monoclinic ZnSn2O5 (C2/c, #15) / rigid-ion Morse (force field) / volume of the unit cell: 440.2 Å³ / number of formula units Z: 4
hexagonal BaMnS3 (P63/mmc, #194) / MACE-MPA-0 (machine-learned potential) / volume of the conventional unit cell: 220.7 Å³ / number of formula units Z: 2 / volume per atom: 22.07 Å³
trigonal Sn2Se3Te (P3m1, #156) / HSE06+D3(BJ) / volume of the conventional unit cell: 155.5 Å³ / number of atoms in the cell: 6
rhombohedral TaNb2N3 (R32, #155) / PET-OMat-S (machine-learned potential) / cell volume V (hexagonal axes): 199.1 Å³ / number of atoms in the cell: 18
cubic boron arsenide (F-43m, #216) / PBE+D3(BJ) / unit cell volume (8 atoms): 108.5 Å³
cubic Cs2KBi (F-43m, #216) / r²SCAN / cell volume V (Z = 4): 753.3 Å³
tetragonal Pd12AuBi3 (P4/mmm, #123) / r²SCAN / cell volume: 268.8 Å³ / number of atoms in the cell: 16
tetragonal Pt2Cu3 (I4/mmm, #139) / r²SCAN / unit cell volume (10 atoms): 130.4 Å³ / volume per atom: 13.04 Å³